Simulation summary

HfZrCu [#123]
functional: DFT (r2SCAN)
average net Bader charge per Cu atom: -1.24 e